Within PET-OMAD-S (machine-learned potential), BaO$_9$Sb$_7$ [P4/mmm] is found to have a unit cell volume (17 atoms) of 276.9 Å³.

Within rev-vdW-DF2, HfO$_8$W$_2$ [P$\bar{3}$m1] is found to have a cell volume V (11 atoms) of 178.2 Å³.